Computed values

We ran r2SCAN+rVV10 on Rb2AgBrCl6 [I4/mmm] and found that its electrons per atom (filled shells, Rb 4p) is 6.0, its band centre from the valence band top (filled shells, Rb 4p) is -10.34 eV, its electrons per atom (filled shells, Ag 4d) is 9.5, its band centre from the valence band top (filled shells, Ag 4d) is -3.78 eV, its electrons per atom (filled shells, Br 4p) is 4.5 and its electrons per atom (filled shells, Cl 3p) is 5.5.
When Rb2CaHgBr6 [P2_1/c] is calculated with r2SCAN+rVV10, the electrons per atom (filled shells, Rb 4p) is 6.0, the band centre from the valence band top (filled shells, Rb 4p) is -8.92 eV, the electrons per atom (filled shells, Hg 5d) is 10, the band centre from the valence band top (filled shells, Hg 5d) is -5.30 eV, the electrons per atom (filled shells, Br 4p) is 5.7 and the band centre from the valence band top (filled shells, Br 4p) is -1.03 eV.
When Mg3GeTe4 [I-42m] is calculated with r2SCAN+rVV10, the electrons per atom (filled shells, Ge 4s) is 2.0, the band centre from the valence band top (filled shells, Ge 4s) is -7.22 eV, the electrons per atom (filled shells, Ge 4p) is 2.0, the electrons per atom (filled shells, Te 5s) is 1.8, the band centre from the valence band top (filled shells, Te 5s) is -11.27 eV and the electrons per atom (filled shells, Te 5p) is 5.1.
We ran r2SCAN+rVV10 on Rb3Ac3ThSe8 [R-3m] and found that its electrons per atom (filled shells, Rb 4p) is 6.0, its band centre from the valence band top (filled shells, Rb 4p) is -9.86 eV, its electrons per atom (filled shells, Ac 6d) is 1.7, its electrons per atom (filled shells, Ac 5f) is 0.4, its band centre from the valence band top (filled shells, Ac 5f) is -1.72 eV and its electrons per atom (filled shells, Th 6d) is 2.2.
When MnCr2VO6 [P1] is calculated with r2SCAN+U, the electrons per atom (filled shells, Mn 3d) is 5.1, the band centre from the valence band top (filled shells, Mn 3d) is -3.02 eV, the electrons per atom (filled shells, Cr 3d) is 4.1, the band centre from the valence band top (filled shells, Cr 3d) is -3.18 eV, the electrons per atom (filled shells, V 3d) is 2.9 and the band centre from the valence band top (filled shells, V 3d) is -3.81 eV.
We ran DFT-r2SCAN on La5Ga2Sb [I4/mcm] and found that its electrons per atom (filled shells, Ga 4p) is 2.1, its band centre from the Fermi level (filled shells, Ga 4p) is -1.21 eV, its electrons per atom (filled shells, Sb 5s) is 1.5, its band centre from the Fermi level (filled shells, Sb 5s) is -9.46 eV, its electrons per atom (filled shells, Sb 5p) is 3.7 and its band centre from the Fermi level (filled shells, Sb 5p) is -2.80 eV.
When Y2IrPdGa4 [Amm2] is calculated with DFT-r2SCAN, the electrons per atom (filled shells, Ga 4s) is 1.1, the band centre from the Fermi level (filled shells, Ga 4s) is -6.74 eV, the electrons per atom (filled shells, Ga 4p) is 2.2 and the band centre from the Fermi level (filled shells, Ga 4p) is -2.97 eV.
When Ba2Pd5Sn4 [Fmmm] is calculated with DFT-r2SCAN, the electrons per atom (filled shells, Sn 5p) is 2.9 and the band centre from the Fermi level (filled shells, Sn 5p) is -2.91 eV.
We ran DFT-r2SCAN on YbAgSi [P-62m] and found that its electrons per atom (filled shells, Yb 5d) is 2.1, its band centre from the Fermi level (filled shells, Yb 5d) is -3.10 eV, its electrons per atom (filled shells, Yb 4f) is 13.5, its band centre from the Fermi level (filled shells, Yb 4f) is -0.76 eV, its electrons per atom (filled shells, Ag 4d) is 9.7 and its band centre from the Fermi level (filled shells, Ag 4d) is -5.09 eV.
We ran r2SCAN+U on CuV6O15 [P1] and found that its electrons per atom (filled shells, Cu 3d) is 9.5, its band centre from the valence band top (filled shells, Cu 3d) is -1.13 eV, its electrons per atom (filled shells, V 3d) is 2.9, its band centre from the valence band top (filled shells, V 3d) is -4.94 eV, its electrons per atom (filled shells, O 2p) is 4.8 and its band centre from the valence band top (filled shells, O 2p) is -4.38 eV.
We ran DFT-r2SCAN on La2Fe25P12 [Pbam] and found that its electrons per atom (filled shells, P 3p) is 3.8 and its band centre from the Fermi level (filled shells, P 3p) is -5.30 eV.
We ran r2SCAN+rVV10 on Tl2GeOS2 [P-1] and found that its electrons per atom (filled shells, Ge 4p) is 1.2, its band centre from the valence band top (filled shells, Ge 4p) is -4.36 eV, its electrons per atom (filled shells, O 2p) is 4.9, its band centre from the valence band top (filled shells, O 2p) is -3.69 eV, its electrons per atom (filled shells, S 3p) is 4.6 and its band centre from the valence band top (filled shells, S 3p) is -2.06 eV.
We ran DFT-r2SCAN on Y2AuAl2 [P4/mbm] and found that its electrons per atom (filled shells, Y 4d) is 2.1, its band centre from the Fermi level (filled shells, Y 4d) is -1.53 eV, its electrons per atom (filled shells, Au 5d) is 9.5, its band centre from the Fermi level (filled shells, Au 5d) is -4.85 eV, its electrons per atom (filled shells, Al 3p) is 2.4 and its band centre from the Fermi level (filled shells, Al 3p) is -2.19 eV.
We ran DFT-r2SCAN on Tc2P3 [C2/m] and found that its electrons per atom (filled shells, Tc 4d) is 6.2, its band centre from the Fermi level (filled shells, Tc 4d) is -3.37 eV, its electrons per atom (filled shells, P 3p) is 3.3 and its band centre from the Fermi level (filled shells, P 3p) is -4.74 eV.
We ran r2SCAN+rVV10 on NH4SCN [P2_1/c] and found that its electrons per atom (filled shells, S 3p) is 4.4 and its band centre from the valence band top (filled shells, S 3p) is -1.83 eV.
We ran DFT-r2SCAN on PtTi3Te6 [R-3] and found that its electrons per atom (filled shells, Te 5p) is 4.4 and its band centre from the Fermi level (filled shells, Te 5p) is -3.50 eV.
When Ni2Cu2Zn [C2/m] is calculated with DFT-r2SCAN, the electrons per atom (filled shells, Ni 3d) is 9.0, the band centre from the Fermi level (filled shells, Ni 3d) is -1.56 eV, the electrons per atom (filled shells, Cu 3d) is 9.8, the band centre from the Fermi level (filled shells, Cu 3d) is -3.18 eV, the electrons per atom (filled shells, Zn 3d) is 10 and the band centre from the Fermi level (filled shells, Zn 3d) is -7.51 eV.
We ran DFT-r2SCAN on zinc tin diphosphide [P-4m2] and found that its electrons per atom (filled shells, Zn 3d) is 10, its band centre from the valence band top (filled shells, Zn 3d) is -6.84 eV, its electrons per atom (filled shells, Sn 5s) is 1.3, its band centre from the valence band top (filled shells, Sn 5s) is -8.38 eV, its electrons per atom (filled shells, Sn 5p) is 2.2 and its electrons per atom (filled shells, P 3p) is 4.1.
We ran r2SCAN+U on BiMnPaO6 [P312] and found that its electrons per atom (filled shells, Bi 6s) is 1.8, its band centre from the valence band top (filled shells, Bi 6s) is -8.16 eV, its electrons per atom (filled shells, Bi 6p) is 1.2, its band centre from the valence band top (filled shells, Bi 6p) is -4.74 eV, its electrons per atom (filled shells, Mn 3d) is 4.8 and its band centre from the valence band top (filled shells, Mn 3d) is -4.92 eV.
We ran r2SCAN+rVV10 on KLiZnCl4 [P2_1/m] and found that its electrons per atom (filled shells, K 3p) is 6.0, its band centre from the valence band top (filled shells, K 3p) is -11.59 eV, its electrons per atom (filled shells, Zn 3d) is 10, its band centre from the valence band top (filled shells, Zn 3d) is -5.00 eV, its electrons per atom (filled shells, Cl 3p) is 5.7 and its band centre from the valence band top (filled shells, Cl 3p) is -1.42 eV.
When Tl3ICl2 [Immm] is calculated with r2SCAN+rVV10, the electrons per atom (filled shells, Tl 6s) is 1.9, the band centre from the valence band top (filled shells, Tl 6s) is -4.13 eV, the electrons per atom (filled shells, Tl 6p) is 0.8, the electrons per atom (filled shells, I 5p) is 5.2, the band centre from the valence band top (filled shells, I 5p) is -1.83 eV and the electrons per atom (filled shells, Cl 3p) is 5.4.
When C15H11NO4 [P-1] is calculated with r2SCAN+rVV10, the electrons per atom (filled shells, C 2p) is 2.7, the band centre from the valence band top (filled shells, C 2p) is -5.12 eV, the electrons per atom (filled shells, H 1s) is 0.7, the band centre from the valence band top (filled shells, H 1s) is -6.23 eV, the electrons per atom (filled shells, O 2p) is 4.7 and the band centre from the valence band top (filled shells, O 2p) is -3.43 eV.
When La2Rh3PtGa4 [P-4m2] is calculated with DFT-r2SCAN, the electrons per atom (filled shells, La 5d) is 2.0, the band centre from the Fermi level (filled shells, La 5d) is -2.80 eV, the electrons per atom (filled shells, La 4f) is 0.2, the band centre from the Fermi level (filled shells, La 4f) is -1.94 eV, the electrons per atom (filled shells, Rh 4d) is 8.4 and the band centre from the Fermi level (filled shells, Rh 4d) is -2.52 eV.
When LaAu3Te3 [R-3] is calculated with r2SCAN+rVV10, the electrons per atom (filled shells, La 5d) is 2.0, the band centre from the Fermi level (filled shells, La 5d) is -3.33 eV, the electrons per atom (filled shells, La 4f) is 0.2, the band centre from the Fermi level (filled shells, La 4f) is -1.94 eV, the electrons per atom (filled shells, Au 5d) is 9.7 and the band centre from the Fermi level (filled shells, Au 5d) is -4.48 eV.
We ran DFT-r2SCAN on TiCu4Zn3 [P4/mmm] and found that its electrons per atom (filled shells, Ti 3d) is 3.2, its band centre from the Fermi level (filled shells, Ti 3d) is -1.90 eV, its electrons per atom (filled shells, Cu 3d) is 9.8, its band centre from the Fermi level (filled shells, Cu 3d) is -3.46 eV, its electrons per atom (filled shells, Zn 3d) is 10 and its band centre from the Fermi level (filled shells, Zn 3d) is -7.56 eV.
When BaNi2In8O15 [Cmc2_1] is calculated with r2SCAN+U, the electrons per atom (filled shells, In 5p) is 0.7, the band centre from the valence band top (filled shells, In 5p) is -3.14 eV, the electrons per atom (filled shells, O 2p) is 5.0 and the band centre from the valence band top (filled shells, O 2p) is -2.17 eV.
We ran DFT-r2SCAN on GaAl14Ge [Amm2] and found that its electrons per atom (filled shells, Ga 4s) is 1.2, its band centre from the Fermi level (filled shells, Ga 4s) is -5.70 eV, its electrons per atom (filled shells, Ga 4p) is 2.1, its band centre from the Fermi level (filled shells, Ga 4p) is -4.55 eV, its electrons per atom (filled shells, Al 3p) is 2.0 and its band centre from the Fermi level (filled shells, Al 3p) is -4.62 eV.
We ran DFT-r2SCAN on LaMgAgZn [F-43m] and found that its electrons per atom (filled shells, Zn 3d) is 10 and its band centre from the Fermi level (filled shells, Zn 3d) is -7.18 eV.
We ran r2SCAN+rVV10 on Ta2VTe6 [C2/m] and found that its electrons per atom (filled shells, Ta 5d) is 4.0, its band centre from the Fermi level (filled shells, Ta 5d) is -2.84 eV, its electrons per atom (filled shells, V 3d) is 3.9, its band centre from the Fermi level (filled shells, V 3d) is -1.39 eV, its electrons per atom (filled shells, Te 5s) is 1.8 and its band centre from the Fermi level (filled shells, Te 5s) is -11.31 eV.
We ran r2SCAN+U on Tl2PbNiO6 [C2] and found that its electrons per atom (filled shells, Tl 6s) is 0.9, its band centre from the Fermi level (filled shells, Tl 6s) is -5.53 eV, its electrons per atom (filled shells, Tl 6p) is 0.7, its band centre from the Fermi level (filled shells, Tl 6p) is -3.18 eV, its electrons per atom (filled shells, Pb 6s) is 0.9 and its band centre from the Fermi level (filled shells, Pb 6s) is -7.35 eV.
When Cs2VO(P2O7) [Pnma] is calculated with r2SCAN+U, the electrons per atom (filled shells, Cs 5p) is 6.0, the band centre from the valence band top (filled shells, Cs 5p) is -7.26 eV, the electrons per atom (filled shells, V 3d) is 3.0, the band centre from the valence band top (filled shells, V 3d) is -3.32 eV, the electrons per atom (filled shells, P 3p) is 1.1 and the band centre from the valence band top (filled shells, P 3p) is -6.34 eV.
When Ba3Pt2ScO9 [P-3m1] is calculated with DFT-r2SCAN, the electrons per atom (filled shells, O 2p) is 5.1 and the band centre from the Fermi level (filled shells, O 2p) is -2.87 eV.